Compound & Symmetry & System & experiment & Method & Remark & Result \\
\hline
tin ditelluride & R$\bar{3}$m & - & - & r2SCAN+rVV10 & - & interband ε2 (0.5 eV) 27; interband ε2 (0.75 eV) 35; interband ε2 (1 eV) 37; interband ε2 (1.25 eV) 26; interband ε2 (1.5 eV) 20; interband ε2 (2 eV) 13 \\
Sr$_{2}$GeF$_{8}$ & C2/m & hole carriers & - & HSE06+SOC & - & Seebeck coefficient at 300 K (doping 1e+18 per cm³) 733 μV/K; Seebeck coefficient at 300 K (doping 1e+19 per cm³) 535 μV/K; Seebeck coefficient at 300 K (doping 1e+20 per cm³) 335 μV/K; Seebeck coefficient at 300 K (doping 1e+21 per cm³) 122 μV/K \\
F-43m ZnS(110) on P212121 BaSiO3(001) & - & - & - & r2SCAN+rVV10 with HSE06 band edges & - & valence offset (film less substrate) 1.93 eV; conduction offset (film less substrate) -1.12 eV \\
wurtzite gallium(III) nitride & P6$_{3}$mc & gallium-site molybdenum (MoGa) & - & r2SCAN with HSE06 band edges & further charges may be stable & transition level above valence band (+3/+2) 1.01 eV; transition level below conduction band (+3/+2) 2.19 eV; transition level above valence band (+2/+1) 1.40 eV; transition level below conduction band (+2/+1) 1.80 eV \\
PbTe$_{3}$(001) & P4/mmm & terminated by half a plane of PbTe, with 2 Te beneath & - & r2SCAN+rVV10 & - & tensile surface stress averaged over directions 1.8 N/m \\
C6H10HgO2 & P21/c & - & - & r2SCAN+rVV10 & - & electrons per atom (filled shells, Hg 5d) 9.8; band centre from the valence band top (filled shells, Hg 5d) -5.54 eV; electrons per atom (filled shells, H 1s) 0.6; band centre from the valence band top (filled shells, H 1s) -5.06 eV; electrons per atom (filled shells, C 2p) 2.9; band centre from the valence band top (filled shells, C 2p) -4.84 eV \\
RuHfSc$_{4}$(110) & P4/mmm & 6.8 Å slab & - & MS-B86bl & - & density of states within about 0.2 eV of the Fermi level 1.404 states/eV per atom \\
AlIn$_{2}$P$_{3}$ & I$\bar{4}$m2 & - & - & r2SCAN+SOC & - & undoped Seebeck coefficient (a, 900 K) -410 μV/K \\
stillwellite-type strontium borophosphate & - & - & - & r2SCAN & - & mean Bader charge (Sr) 1.72 e; mean Bader charge (B) 2.45 e; mean Bader charge (P) 3.88 e; mean Bader charge (O) -1.61 e \\
C$_{9}$H$_{14}$ClNO$_{6}$ & C2/c & - & - & r2SCAN+rVV10 & - & distance to the next valence band 0.00 eV \\
dicalcium pyrophosphate & C2/m & - & Ca2P2O7 (phase not stated): formation enthalpy -797 kcal/mol (308 K) & BEEF-vdW & - & formation energy -2.83 eV per atom \\
CaYMg2 & P4/mmm & - & - & r2SCAN & - & magnetic moment 0.08 μB per atom \\
Sc$_{2}$PBi & P6$_{3}$/mmc & - & - & HSE06 & - & lowest optical phonon at the zone centre (negative if imaginary) 60.26 cm⁻¹ \\
cubic ZnS(100) with an AlP(100) overlayer, lattice match 2 & - & - & - & r2SCAN+rVV10 & - & shortest distance across 2.30 Å \\
CsGdS2 & R-3m & - & - & r2SCAN+rVV10 & - & largest spin moment within a sphere 6.97 μB \\
PuK$_{2}$Cl$_{6}$ & P$\bar{1}$ & - & - & r2SCAN+rVV10 & - & shear modulus 2.9 GPa; Young's modulus 8.1 GPa; Poisson ratio 0.41; density 3.38 g/cm³; hydrostatic bulk modulus 14.4 GPa; universal anisotropy index 6.5 \\